Calculated properties

When a Zr2Se(010) contact on KN3(100) is calculated with r2SCAN+rVV10 with HSE06 band edges (remark: this method failed a lab check: a barrier's change between two metals on one substrate), the Φ_Bn is 1.56 eV and the Φ_Bp is 3.96 eV. We ran r2SCAN with HSE06 band edges on the InP(001)/V3Pt interface (remark: this method failed its lab check) and found that its Φ_Bn is 0.49 eV and its Φ_Bp is 0.84 eV.